Simulation summary

At the r²SCAN level, Y2RuPtC in P4/mmm shows a unscreened plasma energy of free electrons of 4.89 eV, a least unscreened plasma energy over polarisations of 3.30 eV, a lowest plasmon of 8.23 eV, a plasmonic quality −ε1/ε2 at 633 nm of 0.38, a sunlight absorbed by an opaque piece of 40 % and a daylight through a 10 nm film of 43 %. According to r²SCAN, Sr2CuAu4Al3 in P-4m2 has a unscreened plasma energy of free electrons of 4.92 eV, a least unscreened plasma energy over polarisations of 3.59 eV, a lowest plasmon of 8.77 eV, a plasmonic quality −ε1/ε2 at 633 nm of 1.0, a sunlight absorbed by an opaque piece of 28 % and a daylight through a 10 nm film of 33 %. At the r²SCAN level, CaAg4In8 in I4/mmm shows a unscreened plasma energy of free electrons of 5.27 eV, a lowest plasmon of 10.87 eV, a plasmonic quality −ε1/ε2 at 633 nm of 1.0, a sunlight absorbed by an opaque piece of 21 %, a daylight through a 10 nm film of 16 % and a width of hyperbolic range of 0.00 eV. According to r²SCAN, LaMg6Cu6 in Immm has a unscreened plasma energy of free electrons of 4.23 eV, a least unscreened plasma energy over polarisations of 4.01 eV, a lowest plasmon of 11.42 eV, a plasmonic quality −ε1/ε2 at 633 nm of 1.2, a sunlight absorbed by an opaque piece of 25 % and a daylight through a 10 nm film of 34 %. According to r²SCAN, Y2Mg3Ni2 in Cmmm has a unscreened plasma energy of free electrons of 4.38 eV, a least unscreened plasma energy over polarisations of 3.81 eV, a lowest plasmon of 11.68 eV, a plasmonic quality −ε1/ε2 at 633 nm of 0.60, a sunlight absorbed by an opaque piece of 32 % and a daylight through a 10 nm film of 26 %. At the r²SCAN+rVV10 level, CaInAs in P4/nmm shows a unscreened plasma energy of free electrons of 3.56 eV, a least unscreened plasma energy over polarisations of 2.37 eV, a lowest plasmon of 12.85 eV, a sunlight absorbed by an opaque piece of 58 %, a daylight through a 10 nm film of 44 % and a width of hyperbolic range of 0.00 eV. At the r²SCAN level, Mg3Ni20B6 in Fm-3m shows a unscreened plasma energy of free electrons of 2.11 eV, a lowest plasmon of 12.76 eV, a plasmonic quality −ε1/ε2 at 633 nm of 0.48, a sunlight absorbed by an opaque piece of 37 %, a daylight through a 10 nm film of 29 % and a mean interband ε2 from 800 to 2500 nm of 61. According to r²SCAN, GdPt2Si2 in P4/nmm has a unscreened plasma energy of free electrons of 4.27 eV, a least unscreened plasma energy over polarisations of 3.32 eV, a lowest plasmon of 18.72 eV, a plasmonic quality −ε1/ε2 at 633 nm of 0.14, a sunlight absorbed by an opaque piece of 44 % and a daylight through a 10 nm film of 38 %. At the r²SCAN level, IrPdAl2 in Fm-3m shows a unscreened plasma energy of free electrons of 7.28 eV, a lowest plasmon of 20.03 eV, a plasmonic quality −ε1/ε2 at 633 nm of 1.0, a sunlight absorbed by an opaque piece of 32 %, a daylight through a 10 nm film of 52 % and a mean interband ε2 from 800 to 2500 nm of 17. At the r²SCAN level, MgTa2Co2 in P4/mbm shows a unscreened plasma energy of free electrons of 2.42 eV, a least unscreened plasma energy over polarisations of 2.19 eV, a lowest plasmon of 17.26 eV, a sunlight absorbed by an opaque piece of 45 %, a daylight through a 10 nm film of 19 % and a width of hyperbolic range of 0.00 eV. According to r²SCAN, TaMo2Cr in F-43m has a unscreened plasma energy of free electrons of 6.40 eV, a lowest plasmon of 11.16 eV, a sunlight absorbed by an opaque piece of 35 %, a daylight through a 10 nm film of 14 % and a mean interband ε2 from 800 to 2500 nm of 42. At the r²SCAN level, Ca2RhIrGe4 in Amm2 shows a unscreened plasma energy of free electrons of 4.45 eV, a least unscreened plasma energy over polarisations of 3.58 eV, a lowest plasmon of 16.52 eV, a plasmonic quality −ε1/ε2 at 633 nm of 0.02, a sunlight absorbed by an opaque piece of 46 % and a daylight through a 10 nm film of 37 %.